Computed values

compound & symmetry & theory & result \\
\hline
CsF2 & I4/mmm & r2SCAN+SOC & unit cell volume (6 atoms) 126.3 Å³; volume per atom 21.06 Å³ \\
Mg$_2$Zn$_3$S$_3$Te$_2$ & R3m & PET-OMAD-S (machine-learned potential) & conventional cell volume (hexagonal axes) 722.8 Å³; number of formula units Z 3; volume per atom 24.09 Å³ \\
V$_2$SiO$_7$ & Pa$\bar{3}$ & r²SCAN & unit cell volume (40 atoms) 540.4 Å³; volume per atom 13.51 Å³ \\
Sc$_4$Ge$_2$C & I4/mmm & r²SCAN & volume of the conventional unit cell 265.7 Å³; number of formula units Z 2 \\
CrFeIr$_2$ & P4/mmm & r²SCAN & unit cell volume (4 atoms) 53.60 Å³; volume per atom 13.40 Å³ \\
lithium fluoride & Fm$\bar{3}$m & PBE0 & unit-cell volume (Z = 4) 64.40 Å³; volume per atom 8.050 Å³ \\
WMoRuPt & Pmmm & PBEsol & unit-cell volume (4 atoms) 58.67 Å³ \\
Mo$_2$Nb$_2$CN$_3$ & P3m1 & PBE & cell volume V 85.30 Å³; number of formula units Z 1 \\